CdCN2 (I-42d) (-0.75% biaxial strain in the (100) plane) was studied in PET-OMAD-S+D3(BJ) (machine-learned potential), where its elastic strain energy equals 0.319 meV/atom and its avg. in-plane stress (+ = tension) equals -0.410 GPa.

rubidium mercury bromide (RbHgBr3) (C2/c, #15) was studied in r²SCAN+rVV10, where its V/N equals 34.7 Å^3/atom.

Within r²SCAN, iron boride (Fe5B6) (Cmmm, #65) is found to have a theoretical density of 6.60 g cm⁻³, a formation energy with respect to competing phases of 54 meV/atom, an E_coh of 5.68 eV per atom and a N(EF) of 0.47 per eV per atom.

MgBeS2 (I-42d) was studied in G0W0 from r²SCAN, where its computed G0W0+SOC direct band gap equals 5.10 eV and its computed Eg,dir − Eg (G0W0+SOC) equals 0.00 eV.

Cs3 F3 Mo1 O3 (R3, #146) was studied in WC, where its computed minimum direct band gap equals 4.093 eV.

Na2Pd(NO2)4 (Pna21) was studied in r²SCAN, where its electron band mass equals 4.30 m0.

Within a fit to the RPA's screening (on r²SCAN's bands), magnesium hafnium nitride (MgHfN2) (R-3m, #166) is found to have a reciprocal screening length of 1.44 Å⁻¹.

CsMgNbO4 (F-43m) was studied in r²SCAN, where its theoretical density equals 3.20 g cm⁻³, its formation energy with respect to competing phases equals 52 meV/atom and its E_coh equals 5.63 eV per atom.